Computed values

## Tl₄PuCl₇ (C2/m)
r2SCAN+rVV10 results
formation enthalpy: -1.6 eV atom⁻¹

## Y₂Au₂In (Cmmm)
PET-MAD-S 1.6 (machine-learned potential) results
formation enthalpy: -0.9 eV atom⁻¹

## BaAl₄O₇ (C2/c), temperature: 300
Boltzmann equation in r2SCAN results
Tr(κL)/3 (r2SCAN, T = 300 K): 6.97 W/m-K
mean relative spectral width of the phonon modes at 300 K from Boltzmann transport theory at the r²SCAN level: 1.24 %
Wigner coherence term as a fraction of the total lattice thermal conductivity at 300 K (r2SCAN, Boltzmann transport): 7.98 %

## Cu₂SiS₃ (Cmc2₁)
r²SCAN results
phonon contribution to the Helmholtz free energy (T = 50 K): 45 meV atom⁻¹
phonon contribution to the Helmholtz free energy (T = 100 K): 42 meV atom⁻¹
phonon contribution to the Helmholtz free energy (T = 200 K): 27 meV atom⁻¹
phonon contribution to the Helmholtz free energy (T = 298 K): 3 meV atom⁻¹
phonon contribution to the Helmholtz free energy (T = 600 K): -112 meV atom⁻¹
phonon contribution to the Helmholtz free energy (T = 1000 K): -321 meV atom⁻¹